Calculated properties

r²SCAN gives Na2CrI6O18 in P-1 (remark: another spin order may be lower) a net magnetic moment per f.u. of 2.00 Bohr magnetons.
r²SCAN predicts that Sc2GaSi in P21/m, #11 has a magnetic moment of 0.00 μB per formula unit.